Computed values

| crystal | space group | theory | remark | bulk over shear modulus | longitudinal sound speed [km/s] | transverse sound speed [km/s] | mean sound speed [km/s] | Debye temperature [K] | minimum lattice thermal conductivity [W/(m K)] | expt. |
|---|---|---|---|---|---|---|---|---|---|---|
| AgCa2Pd4Sb3 | No. 115 | r²SCAN | metallic, and in good metals electrons carry most of the heat | 6.23 | 3.81 | 1.38 | 1.57 | 167 | 0.47 | - |
| Sc6AsSe2S3 | C2/m | r²SCAN | metallic, and in good metals electrons carry most of the heat | 1.71 | 6.26 | 3.59 | 3.98 | 444 | 1.0 | - |
| As2Ba2Pt | No. 12 | r2SCAN+rVV10 | metallic, and in good metals electrons carry most of the heat | 1.93 | 3.58 | 1.98 | 2.21 | 215 | 0.45 | - |
| CaCu4Mg | No. 216 | r²SCAN | metallic, and in good metals electrons carry most of the heat | 2.58 | 4.78 | 2.42 | 2.71 | 324 | 0.86 | - |
| Co4Ge4Sn2Y | No. 121 | r²SCAN | metallic, and in good metals electrons carry most of the heat | 1.99 | 5.30 | 2.91 | 3.24 | 381 | 0.96 | - |
| Mg2Cr2O7 | P-1 | r2SCAN+U | - | 1.82 | 6.87 | 3.86 | 4.30 | 561 | 1.6 | - |
| ordered GaSe0.75S0.25 | No. 186 | r2SCAN+rVV10 | - | 1.63 | 3.55 | 2.06 | 2.29 | 237 | 0.52 | - |
| BiNi5Si | No. 123 | r²SCAN | metallic, and in good metals electrons carry most of the heat | 2.98 | 5.02 | 2.42 | 2.72 | 345 | 1.0 | - |
| B7Fe3O14 | No. 9 | r2SCAN+U | - | 1.45 | 8.84 | 5.30 | 5.86 | 835 | 2.5 | - |
| RhSc3Si3 | No. 12 | r²SCAN | metallic, and in good metals electrons carry most of the heat | 1.58 | 7.14 | 4.18 | 4.64 | 533 | 1.3 | - |
| RbCaF3 | Pm-3m | r²SCAN | - | 1.85 | 5.25 | 2.94 | 3.27 | 374 | 0.91 | longitudinal speed of sound = 5.028 km/s (perovskite, 298 K, Hill average of measured single-crystal constants, ultrasonic pulse), transverse speed of sound = 2.821 km/s (perovskite, 298 K, Hill average of measured single-crystal constants, ultrasonic pulse), Debye temperature = 358.7 K (cubic perovskite, 298 K, from elastic constants, from Hill-average sound velocities, ultrasonic pulse) |
| AlLa6Zn5 | No. 65 | r²SCAN | metallic, and in good metals electrons carry most of the heat | 1.86 | 3.67 | 2.05 | 2.29 | 228 | 0.48 | - |
| CRu2Sn2Y2 | No. 12 | r²SCAN | metallic, and in good metals electrons carry most of the heat | 2.39 | 4.65 | 2.41 | 2.70 | 296 | 0.72 | - |
| La4O7Pt | No. 12 | r²SCAN | - | 2.23 | 5.16 | 2.73 | 3.06 | 364 | 0.95 | - |
| InCrZrS3 | Cmcm | r²SCAN | metallic, and in good metals electrons carry most of the heat | 1.61 | 4.11 | 2.40 | 2.66 | 286 | 0.65 | - |
| Ba2Cu3HoO6 | No. 123 | r²SCAN | - | 2.21 | 4.97 | 2.64 | 2.95 | 360 | 0.96 | - |
| Cu6La2P5 | No. 139 | r²SCAN | metallic, and in good metals electrons carry most of the heat | 2.49 | 5.05 | 2.58 | 2.89 | 340 | 0.88 | - |
| Ba6IrO2 | No. 12 | r2SCAN+rVV10 | metallic, and in good metals electrons carry most of the heat | 1.74 | 2.10 | 1.20 | 1.33 | 113 | 0.20 | - |
| Al4RhRu3 | No. 139 | r²SCAN | metallic, and in good metals electrons carry most of the heat | 1.77 | 6.92 | 3.93 | 4.37 | 550 | 1.5 | - |
| As2GeNi8 | No. 12 | r²SCAN | metallic, and in good metals electrons carry most of the heat | 4.36 | 5.16 | 2.16 | 2.45 | 322 | 1.0 | - |
| Li8Pr7Ge10 | Cmmm | r²SCAN | metallic, and in good metals electrons carry most of the heat | 1.28 | 4.77 | 2.95 | 3.25 | 352 | 0.78 | - |
| Au6Mn | No. 123 | r²SCAN | metallic, and in good metals electrons carry most of the heat | 4.38 | 3.23 | 1.35 | 1.53 | 172 | 0.47 | - |
| BaBiO6Ta | No. 163 | r²SCAN | - | 2.48 | 4.29 | 2.20 | 2.46 | 287 | 0.74 | - |
| Sr2Rh3Ga | R-3m | r²SCAN | metallic, and in good metals electrons carry most of the heat | 2.47 | 4.44 | 2.28 | 2.55 | 284 | 0.70 | - |